* Sb2Te2SeS (P-1): DFT-PBEsol lowest optical-branch frequency at the BZ center (negative for an imaginary mode) 36.73 cm-1
* Hf2ZrRu3 (No. 164): DFT-r2SCAN CIE 1976 lightness 76, colour parameter a* 2, colour coordinate b* 4, chroma (C*ab) 4
* Pd16S7 (No. 217), (111) surface plane, terminated by 3 Pd over 3 S and 9 Pd and, on the other side, terminated by S over Pd: DFT-r2SCAN mean surface energy γ 1.07 J/m², mean direction-averaged surface stress (tensile positive) 0.5 N/m
* Y2CuGe2O8 (No. 8): DFT-r2SCAN shear modulus G 36.1 GPa, E-modulus 97.3 GPa, negative ratio of transverse to axial strain 0.35, density 5.52 g/cc, inverse volume compressibility 92.5 GPa, universal elastic anisotropy index 10
* MgNiTi2O6 (No. 146): r2SCAN+U density 4.48 g/cc, formation energy ΔEcp relative to the most competing phases -3 meV/atom
* SrBi2O4 (No. 166), atomically thin sheet, thickness of 2 layers: HSE06+D3 cleaving energy 0.20 J/m²
* CsK2MnS4 (No. 121): DFT-r2SCAN computed band-gap energy 1.27 eV
* TaCu5 (No. 65): DFT-r2SCAN density 10.85 g/cc, mean nearest-neighbour distance 2.508 Å, unit-cell parameter a 3.947 Å, b-axis lattice constant 11.06 Å, unit-cell parameter c 3.496 Å, average distance from the Cu site to its 12 nearest neighbors 2.622 Å